{"formula": "KCN", "sg": "Pmmn", "xc": "DFT-LDA", "unit-cell volume [Å³]": 121.4, "number of formula units Z": 2}
{"formula": "tetragonal Al4Sc5La", "sg": "P4/mmm", "xc": "GGA-PBEsol", "unit-cell volume [Å³]": 207.0, "number of atoms in the cell": 10}
{"formula": "Ga7AlSb8", "sg": "F-43m", "xc": "r²SCAN+rVV10", "unit-cell volume [Å³]": 1826, "number of formula units Z": 4}
{"formula": "K2YScTe8", "sg": "P422", "xc": "PET-OMat-S (machine-learned potential)", "unit-cell volume [Å³]": 408.5, "number of formula units Z": 1}
{"formula": "hexagonal AlAuLu", "sg": "P-62m", "xc": "GGA-PBEsol", "unit-cell volume [Å³]": 175.0, "number of atoms in the cell": 9}
{"formula": "monoclinic GeSiO4", "sg": "C2", "xc": "optB88-vdW", "unit-cell volume [Å³]": 345.5, "number of formula units Z": 4}
{"formula": "tetragonal ZnCa", "sg": "P4/mmm", "xc": "SevenNet-l3i5 (machine-learned potential)", "unit-cell volume (2 atoms) [Å³]": 50.18}
{"formula": "WRe3STe7", "sg": "Pm", "xc": "r²SCAN+rVV10", "unit-cell volume [Å³]": 298.8, "number of atoms in the cell": 12}